Formula	Symmetry	Method	Remark	B/G ratio	P-wave velocity VP [km/s]	Transverse wave speed cT [km/s]	Average sound velocity [km/s]	Debye temperature θD [K]	Theoretical minimum κL [W/mK]
Hf6IrIn2	P-62m	r2SCAN	metallic, and in good metals electrons carry most of the heat	2.22	3.91	2.07	2.32	249	0.58
Ir2B3	C2/m	r2SCAN	metallic, and in good metals electrons carry most of the heat	3.47	4.94	2.26	2.54	350	1.1
hexagonal SrRh6Sn3Si	P-6m2, #187	r2SCAN	metallic, and in good metals electrons carry most of the heat	2.23	5.15	2.73	3.05	351	0.88
tetragonal TbCu2Si2	I4/mmm, #139	r2SCAN	metallic, and in good metals electrons carry most of the heat	1.57	5.66	3.33	3.69	439	1.1
monoclinic ordered CaSn0.5Ge0.5Se2	P2/m, #10	r²SCAN+rVV10	-	1.63	4.62	2.69	2.98	301	0.64
CaLaGa3	Cmcm	r2SCAN	metallic, and in good metals electrons carry most of the heat	1.34	4.66	2.85	3.15	321	0.68
triclinic C12H26Br2N2O2	P-1, #2	r²SCAN+rVV10	-	1.93	3.59	1.99	2.21	321	1.0
orthorhombic CaGd2O4	Cmcm, #63	r2SCAN	-	3.30	5.03	2.34	2.63	320	0.90
monoclinic K2Cd2O3	P21/c, #14	r2SCAN	-	3.02	4.13	1.98	2.23	252	0.65
MnCoZn	I4mm	r2SCAN	metallic, and in good metals electrons carry most of the heat	1.78	5.36	3.04	3.38	433	1.2
orthorhombic MoFeP	Pnma, #62	r2SCAN	metallic, and in good metals electrons carry most of the heat	1.85	7.60	4.26	4.74	618	1.7
triclinic Eu2Cu(SO4)2(TeO3)2	P-1, #2	r2SCAN	-	1.79	4.28	2.42	2.69	334	0.88
La6PtP2Se3	C2/m	r²SCAN+rVV10	metallic, and in good metals electrons carry most of the heat	2.10	4.25	2.29	2.56	251	0.53
orthorhombic La2Mg4RuIr	Amm2, #38	r2SCAN	metallic, and in good metals electrons carry most of the heat	2.59	3.75	1.89	2.12	222	0.52
monoclinic C7H8N4S	P21, #4	r²SCAN+rVV10	-	2.05	3.61	1.96	2.19	304	0.91
monoclinic C4H9CdCl3N2O	P21/c, #14	r²SCAN+rVV10	-	2.33	3.30	1.73	1.93	252	0.72
orthorhombic MgPd5	Cmmm, #65	r2SCAN	metallic, and in good metals electrons carry most of the heat	3.06	4.69	2.24	2.52	304	0.84
triclinic C12H18Cd3N12O2S4	P-1, #2	r²SCAN+rVV10	-	1.68	3.22	1.86	2.06	274	0.77
tetragonal TiVMnFe	P4mm, #99	r2SCAN	metallic, and in good metals electrons carry most of the heat	1.19	5.37	3.38	3.72	467	1.2
monoclinic BaSiS3	C2/c, #15	r²SCAN+rVV10	-	2.20	4.32	2.30	2.57	248	0.52
BaLaBiO4	Imma	r2SCAN	-	3.85	4.42	1.94	2.19	241	0.63
orthorhombic Ag2Au7In2	Immm, #71	r2SCAN	metallic, and in good metals electrons carry most of the heat	5.39	3.17	1.22	1.39	155	0.44
LaYRhZn	F-43m	r2SCAN	metallic, and in good metals electrons carry most of the heat	3.41	3.88	1.78	2.01	211	0.51
C19H24N4O2	P1	r²SCAN+rVV10	-	2.41	3.96	2.04	2.29	333	1.1
cubic Hf4Sb3	I-43d, #220	r2SCAN	metallic, and in good metals electrons carry most of the heat	1.85	4.15	2.33	2.59	274	0.62
cubic Cu6FeSnS8	F-43m, #216	r2SCAN	metallic, and in good metals electrons carry most of the heat	3.45	5.01	2.29	2.58	291	0.76
tetragonal MoCrSi4	P4/mmm, #123	r2SCAN	metallic, and in good metals electrons carry most of the heat	1.12	9.06	5.78	6.35	814	2.1
monoclinic Mn2VSe4	C2/m, #12	r2SCAN	metallic, and in good metals electrons carry most of the heat	2.27	4.41	2.32	2.60	283	0.67
tetragonal LaYMgZn	P4mm, #99	r2SCAN	metallic, and in good metals electrons carry most of the heat	1.95	3.91	2.16	2.41	239	0.51
Sr2BiMnS5	Cmc21	r2SCAN	-	2.32	4.07	2.13	2.38	244	0.55
monoclinic barium orthothiophosphate	P21/c, #14	r²SCAN+rVV10	-	1.81	4.16	2.34	2.61	263	0.57
cubic Ca6In2NS	Fm-3m, #225	r²SCAN+rVV10	-	1.30	5.38	3.31	3.65	364	0.75